DFT results

Task: estimate the r²SCAN+rVV10 result for C₁₀H₂₀O₂ (P2₁, No. 4).
Answer: energy above hull 84 meV/atom, cohesive energy 4.32 eV/atom and density 1.17 g/cm³

Task: estimate the r²SCAN+U result for khoharite (Mg₃Fe₂Si₃O₁₂).
Answer: energy above hull 70 meV/atom and density 3.85 g/cm³

Q: What does r²SCAN+U give for La₄FeGa₃O₁₂ (P1̄, No. 2)?
A: The energy above hull is 8 meV/atom and the density is 7.06 g/cm³.

Task: estimate the r²SCAN result for CuCo₄GaS₈ (F4̄3m, No. 216).
Answer: energy above hull 0.0 meV/atom, cohesive energy 4.12 eV/atom and density 4.79 g/cm³